Simulation summary

Compound & Symmetry & Functional & Result \\
\hline
W2CoAl5 & P4/mmm & PW91 & conventional cell volume 117.9 Å³; number of atoms in the cell 8 \\
FeB-type NiY & - & DFT-PBE & unit-cell volume 160.8 Å³; number of formula units Z 4; volume per atom 20.11 Å³ \\
PtHfSSe$_{3}$ & P3m1 & HSE06+D3 & conventional cell volume (Z = 1) 137.6 Å³ \\
WV6N7 & R-3 & DFT-PBEsol & cell volume V (hexagonal axes, 42 atoms) 365.0 Å³ \\
VO(AsO4) & P4/n & r2SCAN+U & volume of the conventional unit cell (14 atoms) 172.2 Å³ \\
CrLi$_{3}$F$_{6}$ & R3 & r2SCAN+U & cell volume V (hexagonal axes) 290.4 Å³; number of atoms in the cell 30 \\
TiCrC2 & R-3m & DFT-PBEsol & unit-cell volume (hexagonal axes, Z = 3) 107.2 Å³ \\
HfMoP & P4/nmm & DFT (r2SCAN) & unit cell volume 103.1 Å³; number of atoms in the cell 6 \\